Computed values

o-HfO2 (No. 29), vacancy–H complex (Vac_Hf–H_i)
functional: HSE06
remark: v_Hf–H_i(-5) may not be converged; v_Hf(-4) may not be converged; v_Hf can rearrange into a lower defect
E_bind ((Vac_Hf-H_i)^5- formed from Vac_Hf^4- + H_i^-, positive means attraction): 0.16 eV